Within GGA-PBE, PdCu4 [P42/m] is found to have a cell volume of 254.2 Å³, a number of formula units Z of 4 and a volume per atom of 12.71 Å³.
Ti3NbC2N2 [R3m] was studied in HSE, where its cell volume (hexagonal axes) equals 238.5 Å³, its number of atoms in the cell equals 24 and its volume per atom equals 9.938 Å³.